Calculated properties

Formula	Space group	System	Functional	Lowest optical phonon at the zone centre (negative if imaginary) [cm⁻¹]
Ti2Ta3WC3	P3m1	-	PET-OMAD-S (machine-learned potential)	45.26
MgZn3S4	C2/m	in the unit cell of MgCd3S4	r²SCAN	-101.0